formula; symmetry; system; theory; remark; result; experimental value
ZnCd2MgSSe3; Pm; -; optB88-vdW; -; average volume per atom 26.2 Å3/atom; -
W5Nb4 (100) surface; I4/mmm; 19.2 Å film; HISS; -; work function φ 3.83 eV; -
Zn4Au2Ag5; C2/m; -; DFT-r2SCAN; -; "ħω_p 7.56 eV; r.m.s. Fermi speed 12.3 ×10⁵ m/s; interconnect figure of merit ρλ 10.9 ×10⁻¹⁶ Ω m²; lowest Drude plasma frequency 6.92 eV; maximum plasma frequency 7.89 eV; resistivity–mean free path product along the best axis 10.1 ×10⁻¹⁶ Ω m²"; -
Be3Ru2Ge (001) surface; P4/mmm; -; DFT-PBEsol; -; work function φ 4.90 eV; -
PdCo3As2; P4mm; double counting: fixed, bands: r2scan, kelvin: 600; r²SCAN+DMFT at 600 K with a fixed double counting; -; magnetic-ion PDOS normalized to the total DOS at the poorer DMFT gap edge (0 when the gap is absent or determined by a wide band) 0.00 %; -
LiZn(CO3)(OH); Pmn21; Er on the Li site; r²SCAN with HSE06 band edges; further charges may be stable; "zero-phonon line for hole capture in charge state +1 4.18 eV; d_FC (hole capture, initial charge state +1) 2.27 eV; mean phonon energy of the q → q + 1 hole-capture transition with q = +1 101 meV; classical activation energy for non-radiative capture of a hole by the defect with charge +1 0.40 eV; PL band maximum ħω_max for radiative capture of a VBM hole in charge state +1 1.91 eV; luminescence band width at 300 K for capture of a hole by the defect with charge +1 1.15 eV"; -
NaSn4Se5; I4/m; -; r²SCAN+rVV10; -; average volume per atom 25.8 Å3/atom; -
ThHTeBr; R3m; -; r²SCAN+rVV10; -; "effective mass of holes in the a–b plane 0.82 mₑ; hole effective mass along [001] 2.9 mₑ"; -
HfNF; P21/c; -; DFT-r2SCAN; -; "density ρ 9.45 g/cm^3; decomposition energy (negative if stable) -56 meV/atom; cohesive energy per atom 6.86 eV per atom"; -
Cs6AgI5; C2/m; -; r²SCAN+rVV10; -; "principal component of the electric field gradient at the silver site -0.03 ×10²¹ V/m²; Ag-site field-gradient asymmetry parameter 0.80"; -
lead diselenide; I4/mcm; -; r²SCAN + spin-orbit coupling; The undoped crystal's own electrons and holes change the coefficient by 10 μV/K or more up to 10²⁰ per cm³ at 300 K, up to 10²⁰ at 600 K and up to 10²⁰ at 900 K, and the second set's often at heavier doping and lower temperature too. Those values, of which some even have their sign reversed, hang on the overlap, and on giving electrons and holes the same relaxation time. r2SCAN can close a real gap. HSE06 gives these bands no gap; "intrinsic S at T = 300 K (DOS scattering model) -55 uV/K; intrinsic S at T = 600 K (DOS scattering model) -62 uV/K; intrinsic S at T = 900 K (DOS scattering model) -57 uV/K"; -
cubic Au(110)/cubic IrAs3(110), fit 3; -; -; r²SCAN+rVV10 with HSE06 band edges; this method failed a lab check: a barrier's change between two metals on one substrate; "n-SBH 1.03 eV; p-SBH -0.297 eV"; -
LaTeBr; Pnma; -; r²SCAN+rVV10; -; "principal component of the electric field gradient at the lanthanum site 1.02 ×10²¹ V/m²; La-site field-gradient asymmetry parameter 0.37; abs(C_Q) for La 5.11 MHz; highest nuclear quadrupole resonance frequency of lanthanum 1.08 MHz; principal component of the electric field gradient at the tellurium site -8.21 ×10²¹ V/m²; Te-site field-gradient asymmetry parameter 0.16"; -
PdFeSr2O6; R-3; -; r²SCAN+U; -; "square root of the per-axis mean-square displacement (MSD) of Sr at 0 K 0.042 Å; square root of the per-axis mean-square displacement (MSD) of Fe at 0 K 0.039 Å; square root of the per-axis mean-square displacement (MSD) of Pd at 0 K 0.030 Å; square root of the per-axis mean-square displacement (MSD) of O at 0 K 0.063 Å"; -
Cu2LiCsBr4; I222; -; DFT-HSE06; -; calculated band gap 3.72 eV; -
C15 NbCo2; Fd-3m; -; MN15-L; -; density of states within about 0.4 eV of the Fermi energy 1.443 states/eV per atom; -
Rb2PbSe2O8; R-3m; -; DFT-HSE06; -; calculated band gap 5.27 eV; -
SeS2; C2; -; r²SCAN+rVV10 and r²SCAN; -; "most intense Raman peak 387 cm-1; area percentage of the strongest Raman peak 49; absolute Raman scattering efficiency of the strongest line 7400 ×10⁻⁹ per cm per sr; total Raman scattering efficiency 15000 ×10⁻⁹ per cm per sr; average ion-clamped dielectric constant 5.95"; -
Sr2HgPBi; P21/m; -; DFT-r2SCAN; -; "density ρ 6.196 g/cm^3; mean nearest-neighbor separation 2.762 Å; unit cell dimension a 7.970 Å; b-axis lattice constant 4.590 Å; c-axis length 9.419 Å; lattice parameter β (conventional cell) 106.7 degrees"; -
Y2Te3; R-3m; Mg on Y's site; DD-RSH-CAM; -; "charge-state transition level (0/-1) referenced to the VBM 0.05 eV; charge-state transition level (0/-1) under the CBM 1.62 eV"; -
vanadium monoboride; Pnma; -; DFT-r2SCAN; -; "shear elastic modulus 251 GPa; Young's modulus 583 GPa; transverse contraction ratio 0.16; density ρ 5.70 g/cm^3; bulk modulus under hydrostatic loading 287 GPa; universal anisotropic index 0.07"; VB (Cmcm): density = 5.6 g/cm³ (specific gravity)
SrLa2O4; Pnma; at 300 K; DFT-r2SCAN; -; "median heat-carrier speed in the most thermally conductive direction 1.7 km/s; median phonon scattering time for heat-carrying modes in the direction of best heat conduction 1.7 ps"; -
GaBr2; Pnna; -; a calculation of effective masses (r²SCAN on HSE06's structure, without spin-orbit coupling); -; separation ΔE between the top valence band and the next lower band at the hole band edge 0.13 eV; -
Y2Si4CN6; P21/c; -; r²SCAN shifted to the HSE06 gap; -; "long-wavelength refractive index 2.22; electronic dielectric constant 4.91; index of refraction at 589 nm 2.27; birefringence in the long-wavelength limit 0.025; 589 nm birefringence 0.026; Abbe no. 31"; -